DFT (r2SCAN) predicts that Sc6Te3Se2S in C2/m has a Sc 3d PDOS at EF (states/eV/Sc atom) of 0.23, a Te 5s PDOS at EF (states/eV/Te atom) of 0.001, a Te 5p PDOS at EF (states/eV/Te atom) of 0.013, a Se 4p PDOS at EF (states/eV/Se atom) of 0.007 and a S 3p PDOS at EF (states/eV/S atom) of 0.003.

DFT (r2SCAN) predicts that BaEr2Si3O10 in P2_1/m has a n(O 2p) per atom summed over filled states of 5.1 and an oxygen 2p band centre (filled states only, valence band top at zero) of -2.30 eV.

hybrid DFT (HSE06) predicts that Au6AgSn5 in Pm has a density of states within about 0.4 eV of the Fermi energy of 0.322 states/eV per atom.

r2SCAN+U predicts that PdCrSbO6 in P42nm (at 600 K) has a phonon thermal conductivity of 12 W/m-K, a lattice thermal conductivity κ_pure of isotopically pure material of 12 W/m-K, a phonon thermal conductivity κph in grains of size 100 nm of 8.5 W/m-K, a lattice thermal diffusivity of 3.4 mm²/s, a CV of 3.50 MJ/(m³ K) and a heat-capacity-weighted relative anharmonic linewidth (% of phonon frequency) of 1.6.